| Compound | Space group | Case | Theory | Remark | Result |
|---|---|---|---|---|---|
| TiHfSr2Se6 | P4mm | at 1 GPa | r2SCAN-L | - | DOS within ~0.2 eV of E_F 0.157 states/eV per atom |
| Mo3NbW | R3m | - | HSE06 | - | DOS within ~0.2 eV of E_F 0.388 states/eV per atom |
| Mn4Pt3 | R3 | - | HSE12s | not the ground state | DOS within ~0.2 eV of E_F 0.334 states/eV per atom; spin polarisation near the Fermi level -22.23 %; largest local spin magnetic moment μ_spin 4.560 μ_B |
| Al3Sc2La | - | (110) slab, about 12 Å thick (on the ordered crystal's own axes), with Ga for the outermost Al | HSE06 | - | DOS within ~0.2 eV of E_F 0.334 states/eV per atom |
| Al2Ti | Pmmn | -0.75% biaxial strain in the (001) plane | PBEsol | - | DOS within ~0.2 eV of E_F 0.724 states/eV per atom; E_strain 1.290 meV per atom; mean in-plane stress σ_∥ (positive = tensile) -1.454 GPa |
| Zr2Mg3 | R-3m | - | LDA | - | DOS within ~0.2 eV of E_F 0.804 states/eV per atom |
| NiPtHfSi2 | I-4m2 | - | LDA (VWN) | - | DOS within ~0.2 eV of E_F 0.632 states/eV per atom |
| RhTa2 | I4/mcm | - | MS-PBEl | - | DOS within ~0.2 eV of E_F 0.735 states/eV per atom |